DFT results

When W3Te4 (space group R-3, rhombohedral) is calculated with r²SCAN+rVV10, the color coordinate L* is 68, the CIE a* is 0.00, the b* value is 4 and the metric chroma C*ab is 4.

When Ni5GeSb (space group P4/mmm, tetragonal) is calculated with r²SCAN, the color coordinate L* is 80, the CIE a* is -2, the b* value is 12 and the metric chroma C*ab is 12.

When TiPtGa (space group P63/mmc, hexagonal) is calculated with r²SCAN, the color coordinate L* is 78, the CIE a* is -1, the b* value is 5 and the metric chroma C*ab is 5.

We ran r²SCAN on Hf2Rh3In2 (space group R-3m) and found that its color coordinate L* is 75, its CIE a* is -3, its b* value is 7 and its metric chroma C*ab is 7.

We ran r²SCAN on Sc2Rh (space group Fd-3m) and found that its color coordinate L* is 80, its CIE a* is -5, its b* value is 4 and its metric chroma C*ab is 7.

We ran r²SCAN on VWAl (space group Cmcm, orthorhombic) and found that its color coordinate L* is 80, its CIE a* is 0.00, its b* value is 2 and its metric chroma C*ab is 2.

When Ca5MgIn6 (space group Immm, orthorhombic) is calculated with r²SCAN, the color coordinate L* is 82, the CIE a* is 6, the b* value is 2 and the metric chroma C*ab is 7.

When Y2ScMgO (space group P4/mmm) is calculated with r²SCAN, the color coordinate L* is 78, the CIE a* is -3, the b* value is 3 and the metric chroma C*ab is 4.